According to HSE06, Nb$_{2}$Co$_{5}$Rh [I4/mmm, no. 139] has a unit cell volume (16 atoms) of 192.4 Å³ and a volume per atom of 12.03 Å³.
At the r2SCAN level, NaBiMo$_{2}$O$_{6}$ [Fm$\bar{3}$m, no. 225] shows a unit cell volume of 490.8 Å³ and a number of atoms in the cell of 40.
According to r2SCAN+rVV10, CsLuCl$_{4}$ [P2/c, no. 13] has a volume of the unit cell (Z = 2) of 412.7 Å³.
According to HSE06+D3, CuInF6 [R-3] has a conventional cell volume (hexagonal axes) of 300.5 Å³, a number of atoms in the cell of 24 and a volume per atom of 12.52 Å³.
At the HSEsol level, Ti$_{3}$Ir [Immm, no. 71] shows a conventional cell volume of 120.8 Å³ and a number of atoms in the cell of 8.
According to vdW-DF-cx, NICl [P$\bar{1}$, no. 2] has a unit cell volume of 165.9 Å³ and a number of formula units Z of 2.
According to r2SCAN+rVV10, KTlBaPt$_{2}$Ir$_{4}$B$_{7}$N$_{7}$Te$_{12}$ [P3, no. 143] has a unit-cell volume of 771.4 Å³ and a number of formula units Z of 1.
According to PET-OMat-S (machine-learned potential), AgCuZnSnSe4 [I-4] has a unit cell volume of 408.0 Å³ and a number of formula units Z of 2.
According to PBEsol, RbBiO$_{3}$ [Pm$\bar{3}$m, no. 221] has a volume of the conventional unit cell (Z = 1) of 77.53 Å³.
According to PBE, CdNiO$_{3}$ [R$\bar{3}$, no. 148] has a volume of the unit cell (hexagonal axes) of 339.0 Å³ and a number of formula units Z of 6.
According to PBEsol, MnFe$_{4}$Al$_{3}$ [P4/mmm, no. 123] has a unit cell volume (8 atoms) of 89.60 Å³.
At the HSE06 level, RbKCa2P2 [P4mm] shows a cell volume of 193.8 Å³ and a number of atoms in the cell of 6.